DFT results

When MgBaAs2 in No. 42 is calculated with r²SCAN+SOC (remark: The undoped crystal's own electrons and holes change the coefficient by 10 μV/K or more up to 10²⁰ per cm³ at 300 K, up to 10²¹ at 600 K and up to 10²¹ at 900 K, and the second set's often at heavier doping and lower temperature too. Those values, of which some even have their sign reversed, hang on the gap, and on giving electrons and holes the same relaxation time. r2SCAN usually makes a gap too narrow. HSE06 gives these bands a gap of 0.12 eV), the intrinsic Seebeck coefficient at 300 K with DOS scattering is -75 uV/K, the intrinsic Seebeck coefficient at 600 K with DOS scattering is -47 uV/K and the intrinsic Seebeck coefficient at 900 K with DOS scattering is -40 uV/K.
We ran HSE06+SOC on ordered In0.5Ga0.5S in No. 140 and found that its intrinsic Seebeck coefficient at 300 K with DOS scattering is -107 uV/K, its intrinsic Seebeck coefficient at 600 K with DOS scattering is -98 uV/K and its intrinsic Seebeck coefficient at 900 K with DOS scattering is -91 uV/K.
When As8Te9 in No. 166 is calculated with HSE06+SOC, the intrinsic Seebeck coefficient at 300 K with DOS scattering is -26 uV/K and the intrinsic Seebeck coefficient at 600 K with DOS scattering is -14 uV/K.
When Bi2O2Te in No. 139 is calculated with r²SCAN+SOC (remark: The undoped crystal's own electrons and holes change the coefficient by 10 μV/K or more up to 10²⁰ per cm³ at 300 K, up to 10²⁰ at 600 K and up to 10²⁰ at 900 K, and the second set's often at heavier doping and lower temperature too. Those values, of which some even have their sign reversed, hang on the overlap, and on giving electrons and holes the same relaxation time. r2SCAN can close a real gap. HSE06 gives these bands a gap of 0.05 eV), the intrinsic Seebeck coefficient at 300 K with DOS scattering is -71 uV/K, the intrinsic Seebeck coefficient at 600 K with DOS scattering is -59 uV/K and the intrinsic Seebeck coefficient at 900 K with DOS scattering is -54 uV/K.
We ran HSE06+SOC on ordered Mg0.5Cd0.5Te in No. 156 and found that its intrinsic Seebeck coefficient at 900 K with DOS scattering is -618 uV/K.
We ran r²SCAN+SOC on GaCd2AgSe4 in No. 121 (remark: The undoped crystal's own electrons and holes change the coefficient by 10 μV/K or more up to 10¹⁸ per cm³ at 900 K, and the second set's often at heavier doping and lower temperature too. Those values hang on the gap, and on giving electrons and holes the same relaxation time. r2SCAN usually makes a gap too narrow. HSE06 gives these bands a gap of 1.39 eV) and found that its intrinsic Seebeck coefficient at 600 K with DOS scattering is -713 uV/K and its intrinsic Seebeck coefficient at 900 K with DOS scattering is -458 uV/K.
We ran r²SCAN+SOC on wurtzite CdS in No. 186 and found that its intrinsic Seebeck coefficient at 900 K with DOS scattering is -910 uV/K.
We ran r²SCAN+SOC on Bi2O2Se in No. 139 (remark: The undoped crystal's own electrons and holes change the coefficient by 10 μV/K or more up to 10¹⁸ per cm³ at 600 K and up to 10¹⁹ at 900 K, and the second set's often at heavier doping and lower temperature too. Those values, of which some even have their sign reversed, hang on the gap, and on giving electrons and holes the same relaxation time. r2SCAN usually makes a gap too narrow. HSE06 gives these bands a gap of 0.82 eV) and found that its intrinsic Seebeck coefficient at 600 K with DOS scattering is -453 uV/K and its intrinsic Seebeck coefficient at 900 K with DOS scattering is -291 uV/K.
We ran HSE06+SOC on TaAgS3 in No. 63 and found that its intrinsic Seebeck coefficient at 300 K with DOS scattering is -46 uV/K, its intrinsic Seebeck coefficient at 600 K with DOS scattering is 6 uV/K and its intrinsic Seebeck coefficient at 900 K with DOS scattering is 27 uV/K.
When ScYSrTe4 in No. 10 is calculated with HSE06+SOC, the intrinsic Seebeck coefficient at 600 K with DOS scattering is 385 uV/K and the intrinsic Seebeck coefficient at 900 K with DOS scattering is 250 uV/K.
We ran r²SCAN+SOC on Sr3BaSb2O in No. 107 (remark: The undoped crystal's own electrons and holes change the coefficient by 10 μV/K or more up to 10¹⁸ per cm³ at 900 K, and the second set's often at heavier doping and lower temperature too. Those values hang on the gap, and on giving electrons and holes the same relaxation time. r2SCAN usually makes a gap too narrow. HSE06 gives these bands a gap of 1.13 eV) and found that its intrinsic Seebeck coefficient at 600 K with DOS scattering is -509 uV/K and its intrinsic Seebeck coefficient at 900 K with DOS scattering is -378 uV/K.
We ran r²SCAN+SOC on zinc-blende BP and found that its intrinsic Seebeck coefficient at 900 K with DOS scattering is 88 uV/K.